First-principles data

Formula, Space group, System, observed, Functional, Remark, Result
diamond-cubic germanium, Fd-3m, Be at a substitutional site, "Ge (Fd-3m): defect level above the valence band = 24.81 meV (for Be, acceptor, ionization energy), defect level above the valence band = 24.81 meV (for Be, acceptor), defect level above the valence band = 24.8 meV (for Be, neutral double acceptor, optical absorption and/or photoconductivity), defect level above the valence band = 0.06 eV (for Be, substitutional, double acceptor (2-/-))", r2SCAN with HSE06 band edges, further charges may be stable, (0/-) defect level above the top of the valence band 0.01 eV; (0/-) defect level below the bottom of the conduction band 0.75 eV; (-/2-) defect level above the top of the valence band 0.05 eV; (-/2-) defect level below the bottom of the conduction band 0.72 eV
rhombohedral TlNdS2, R-3m, Co substitutional on Nd, -, DFT-HSE06, further charges may be stable; 4f levels left out, (-/2-) defect level above the top of the valence band 1.26 eV; (-/2-) defect level below the bottom of the conduction band 0.89 eV
β-silicon nitride, -, H interstitial, -, DFT-HSE06, -, (+/-) defect level above the top of the valence band 3.35 eV; (+/-) defect level below the bottom of the conduction band 2.42 eV
wurtzite aluminum nitride, P63mc, Hf substitutional on Al paired with interstitial N, -, PBE0, -, (2+/+) defect level above the top of the valence band 1.14 eV; (+/0) defect level above the top of the valence band 2.23 eV; (0/2-) defect level above the top of the valence band 4.74 eV